Q: What does r2SCAN meta-GGA give for RhTiAs (F-43m)?
A: The unit cell volume (Z = 4) is 200.8 Å³.

Q: What does r²SCAN+rVV10 give for Hg2PbCs2Te4 (C2/m)?
A: The cell volume V (Z = 2) is 685.4 Å³.

Q: What does r²SCAN+U give for monocalcium ferrite (P-1)?
A: The unit cell volume is 170.7 Å³, the number of formula units Z is 2 and the volume per atom is 12.19 Å³.

Q: What does r2SCAN meta-GGA give for WZn3O5 (P-62c)?
A: The cell volume V is 233.8 Å³ and the number of formula units Z is 2.

Q: What does rigid-ion Morse (force field) give for Sc4Ti3O12 (R-3)?
A: The cell volume (hexagonal axes) is 624.4 Å³ and the number of atoms in the cell is 57.

Task: estimate the r2SCAN meta-GGA result for Al2Sc6O (Fm-3m).
Answer: unit-cell volume 688.7 Å³, number of atoms in the cell 36 and volume per atom 19.13 Å³

Q: What does HSE06 hybrid DFT give for CoPrC2 (Cc)?
A: The cell volume is 204.8 Å³, the number of formula units Z is 4 and the volume per atom is 12.80 Å³.

Q: What does Stillinger-Weber (force field) give for HgCd5S3Te3 (P3m1)?
A: The cell volume (12 atoms) is 349.8 Å³ and the volume per atom is 29.15 Å³.

Q: What does EAM (force field) give for Au10PdCu (C2/m)?
A: The unit cell volume is 392.9 Å³ and the number of atoms in the cell is 24.

Q: What does PBE+U give for Sr4V2O21Se6 (Fdd2)?
A: The unit cell volume (264 atoms) is 4253 Å³.

Task: estimate the DFT (PBE) result for BaSrTiRuO6 (P4mm).
Answer: volume of the conventional unit cell (10 atoms) 127.0 Å³

Task: estimate the r2SCAN meta-GGA result for TlNa3F6 (P21/c).
Answer: cell volume V (Z = 2) 277.2 Å³

Task: estimate the r²SCAN+rVV10 result for ordered Cs0.5Li0.5HgBr3 (C2/m).
Answer: volume of the conventional unit cell 590.8 Å³, number of atoms in the cell 20 and volume per atom 29.54 Å³

Q: What does vdW-DF give for Ta3SiC (Cmcm)?
A: The unit-cell volume (20 atoms) is 294.5 Å³.

Q: What does r²SCAN+rVV10 give for In6LuP7S28 (I-4)?
A: The volume of the conventional unit cell is 2034 Å³ and the number of atoms in the cell is 84.

Q: What does HSE06 hybrid DFT give for BiLiCa (I4/mmm)?
A: The unit cell volume (Z = 4) is 334.0 Å³.